First-principles data

Within r²SCAN with HSE06 band edges, a Dy substitutional on Cd (DyCd) in ordered Cd₀.₂Zn₀.₈Se [I4̄m2] (at the chemical potential limit most favorable to the defect) is found to have a defect formation energy at the valence band maximum (q = +1) of -0.31 eV and a defect formation energy at the valence band maximum (q = 0) of 1.78 eV.
Within r²SCAN with HSE06 band edges, a Zn self-interstitial (Znᵢ) in BaZn₂P₂O₈ [P2₁/c] (at the chemical potential limit most favorable to the defect) (remark: further charges may be stable) is found to have a defect formation energy at the valence band maximum (q = +2) of -4.71 eV, a defect formation energy at the valence band maximum (q = +1) of -1.20 eV and a defect formation energy at the valence band maximum (q = 0) of 2.12 eV.